formula & space group & method & static SHG d_max (parallel polarizations) [pm/V] & powder-averaged static SHG coefficient [pm/V] \\
\hline
Na2In2GeS6 & No. 9 & r2SCAN, static, by perturbation theory & 8.44 & 4.58 \\
InPS4 & No. 82 & r2SCAN, static, by perturbation theory & 34.59 & 25.32 \\